formula & space group & system & method & remark & emission linewidth at 300 K for hole capture by the 0 charge state [eV] \\
\hline
Na6CdCl8 & Fm-3m & Mg on Na's site & r2SCAN with HSE06 band edges & further charges may be stable & 0.71 \\